Simulation summary

CuGeAsSe (Pca21); hybrid DFT (HSE06); conventional cell volume 351.7 Å³; number of atoms in the cell 16
SiO2 (P3121); SevenNet-l3i5+D3(BJ) (machine-learned potential); unit-cell volume 113.5 Å³; number of formula units Z 3
PbCo2SbO6 (R3); r2SCAN+U; volume of the unit cell (hexagonal axes) 412.2 Å³; number of formula units Z 3
AgIn2BiI6 (R3, no. 146); PET-MAD-S 1.6 (machine-learned potential); volume of the unit cell (hexagonal axes) 1250 Å³; number of atoms in the cell 30
SrPbZnSb2 (Cmc21); optPBE-vdW; unit cell volume (20 atoms) 629.5 Å³; volume per atom 31.48 Å³
Co4Al3Si (P4/mmm); DFT (PBEsol); unit-cell volume 88.33 Å³; number of formula units Z 1; volume per atom 11.04 Å³
lithium metathioborate (LiBS2) (I-42d, no. 122); DFT (LDA); cell volume V (Z = 4) 225.3 Å³
PbSnP2 (P-6m2, no. 187); DFT (LDA); unit cell volume (Z = 1) 104.5 Å³; volume per atom 26.12 Å³
PbNi2TiO6 (R3); r2SCAN+U; unit cell volume (hexagonal axes, 30 atoms) 329.4 Å³
ordered InAs0.5Sb0.5 (I-42d, no. 122); optB88-vdW; unit cell volume 532.5 Å³; number of atoms in the cell 16
SrMgYTaO6 (F-43m); DFT (PBEsol); unit-cell volume (40 atoms) 486.4 Å³
Lu5Mn2O12 (C2/m); DFT (PBE); cell volume (38 atoms) 463.2 Å³
Fe8Co2SnGe (I4/mmm); DFT (r2SCAN); unit cell volume 302.2 Å³; number of formula units Z 2
Mg2Pb3Se3S2 (Imm2, no. 44); DFT (r2SCAN); unit-cell volume 500.7 Å³; number of formula units Z 2; volume per atom 25.03 Å³
Fe7Co (Pmmm, no. 47); EAM (force field); unit cell volume 93.97 Å³; number of formula units Z 1
Sn2PtSSe5 (P3m1, no. 156); r2SCAN+rVV10; volume of the conventional unit cell (Z = 1) 216.0 Å³
MoWGe4 (Cmmm, no. 65); PET-OMat-S (machine-learned potential); cell volume V 185.0 Å³; number of formula units Z 2; volume per atom 15.41 Å³
Sc2Ru4GaSn (P4/mmm, no. 123); DFT (r2SCAN); cell volume V (8 atoms) 124.9 Å³
Ca5Pt2Ga (I4/mcm, no. 140); DFT (r2SCAN); volume of the unit cell 851.8 Å³; number of formula units Z 4; volume per atom 26.62 Å³
Hf2ZrSnSe8 (P3m1); rVV10; cell volume 314.9 Å³; number of formula units Z 1
AgSn (Pm-3m, no. 221); DFT (r2SCAN); cell volume 44.20 Å³; number of formula units Z 1
ilmenite cadmium metastannate; AM05; cell volume (hexagonal axes, 30 atoms) 396.9 Å³; volume per atom 13.23 Å³
BiRh2Te3 (Pc); DFT (r2SCAN); cell volume V (Z = 2) 291.8 Å³
Ca2Y2S5 (C2/m, no. 12); DFT (PBE); volume of the unit cell 461.5 Å³; number of atoms in the cell 18
ordered SnS1.5Te0.5 (P3m1, no. 156); rVV10; conventional cell volume 155.4 Å³; number of atoms in the cell 6; volume per atom 25.90 Å³
WNbS2Se2 (P-6m2, no. 187); r2SCAN+D3(BJ); conventional cell volume 119.5 Å³; number of formula units Z 1
Cs4H3F (I4/mmm); DFT (r2SCAN); volume of the conventional unit cell (16 atoms) 490.7 Å³
IrRh2Pt12 (I4/m, no. 87); PET-OMat-S (machine-learned potential); unit cell volume (Z = 2) 459.8 Å³
Cd2PF (R-3m); DFT (PBEsol); volume of the unit cell (hexagonal axes, Z = 3) 211.3 Å³; volume per atom 17.61 Å³
K4OI2 (I4/mmm, no. 139); AM05; unit cell volume 499.5 Å³; number of formula units Z 2; volume per atom 35.68 Å³
PtTlPb (F-43m, no. 216); DFT (r2SCAN); volume of the unit cell 301.0 Å³; number of atoms in the cell 12; volume per atom 25.08 Å³
GaAlAsSb (Pmm2, no. 25); DFT (PBEsol); unit cell volume 102.9 Å³; number of formula units Z 1